DFT results

Crystal & Symmetry & Theory & Result \\
\hline
SrN2 & I4/mmm & HSE06 & electron effective mass along the lightest direction 0.20 m0; electron effective mass along the heaviest direction 1.0 m0; density-of-states mass of conduction electrons 0.97 m0; effective conduction band density of states (300 K) 2.4e+19 per cm³; hole mass 1.1 m0; mh* in the lightest direction 1.0 m0 \\
Ru3IrO8 & Immm & HSE06 & electron effective mass along the lightest direction 0.38 m0; density-of-states mass of conduction electrons 1.3 m0; effective conduction band density of states (300 K) 3.6e+19 per cm³; hole mass 0.61 m0; mh* in the lightest direction 0.34 m0; effective mass of holes mh along the highest-mass direction 1.1 m0 \\
Bi4As2S3 & P-3m1 & HSE06 with spin–orbit coupling & electron effective mass along the lightest direction 0.15 m0; electron effective mass along the heaviest direction 1.9 m0; density-of-states mass of conduction electrons 0.26 m0; effective conduction band density of states (300 K) 3.2e+18 per cm³; hole mass 0.29 m0; mh* in the lightest direction 0.20 m0 \\
tetradymite-type Bi2Te2Se & R-3m & HSE06 with spin–orbit coupling & electron effective mass along the lightest direction 0.11 m0; electron effective mass along the heaviest direction 1.5 m0; density-of-states mass of conduction electrons 0.28 m0; effective conduction band density of states (300 K) 3.8e+18 per cm³; hole mass 0.27 m0; mh* in the lightest direction 0.21 m0 \\
IrF4 & Fdd2 & HSE06 & electron effective mass along the lightest direction 3.2 m0; electron effective mass along the heaviest direction 6.1 m0; density-of-states mass of conduction electrons 2.3 m0; effective conduction band density of states (300 K) 8.7e+19 per cm³; hole mass 15 m0; mh* in the lightest direction 9.4 m0 \\
CdIn2SnAs4 & I-42m & HSE06 with spin–orbit coupling & electron effective mass along the lightest direction 0.027 m0; electron effective mass along the heaviest direction 0.030 m0; density-of-states mass of conduction electrons 0.024 m0; effective conduction band density of states (300 K) 9.5e+16 per cm³; hole mass 0.44 m0; mh* in the lightest direction 0.39 m0 \\